Simulation summary

Crystal & Symmetry & Method & Result \\
\hline
intermetallic CaScRh$_2$ & P4/mmm & PBEsol+DMFT & long-time d-shell moment in the paramagnet (maximum over sites) 0.043 Bohr magnetons; max. d-shell μ$_{inst}$ 1.082 Bohr magnetons; effective mass enhancement 1.053 \\
ordered Mn$_2$Ge$_{0.5}$Si$_{0.5}$C & P$\bar{6}$m2 & DFT-r2SCAN & Re(ε) at 633 nm 6.8; imaginary part of the dielectric function at 633 nm 31 \\
CoRh$_2$GeO$_6$ & R3 & r2SCAN+U & K/μ 2.30; P-wave velocity V$_P$ 7.14 km s⁻¹; transverse elastic wave velocity v$_t$ 3.75 km s⁻¹; average sound velocity 4.19 km s⁻¹; Debye temperature 575 K; amorphous limit of the lattice thermal conductivity 1.7 W/m-K \\
CdSbS$_2$Cl & Pnma & DFT-r2SCAN & dE_g/dP 40.8 meV/GPa; theoretical volume deformation potential of the band gap a$_V$ -1.41 eV; theoretical volume deformation potential of the minimum direct band gap -1.86 eV; bulk modulus under hydrostatic loading 34.5 GPa \\